Calculated properties

When Ga2Ge7 (P31m, trigonal) is calculated with r²SCAN, the unit-cell volume (Z = 2) is 414.5 Å³.